Computed values

Task: estimate the SevenNet-0 (machine-learned potential) result for trigonal InSiO3 (#162).
Answer: volume of the unit cell (Z = 2) 140.2 Å³

Task: estimate the GGA-PBEsol result for monoclinic TiV3B4 (#8) (remark: doubtful: it relaxed to a cell whose proportions differ from the given one's by over 8%).
Answer: volume of the unit cell 147.1 Å³ and number of atoms in the cell 16

Task: estimate the r²SCAN result for orthorhombic CsCu2VSe4 (#40).
Answer: volume of the unit cell 861.8 Å³, number of atoms in the cell 32 and volume per atom 26.93 Å³

Q: What does MACE-MPA-0 (machine-learned potential) give for Pb2MgMoO6 (I4/m)?
A: The volume of the unit cell is 261.5 Å³, the number of atoms in the cell is 20 and the volume per atom is 13.08 Å³.

Q: What does r²SCAN give for orthorhombic PbBi2TeO8 (#65)?
A: The volume of the unit cell (Z = 2) is 355.4 Å³.

Task: estimate the rVV10 result for monoclinic Hf5S6Se4 (#12).
Answer: volume of the unit cell 721.7 Å³, number of formula units Z 2 and volume per atom 24.06 Å³

Task: estimate the r²SCAN result for tetragonal Zr4PtCu (#97).
Answer: volume of the unit cell 235.6 Å³ and number of formula units Z 2

Task: estimate the HSE06 result for Hg4MnSe2Te3 (Imm2) (remark: not the ground state).
Answer: volume of the unit cell 647.6 Å³ and number of atoms in the cell 20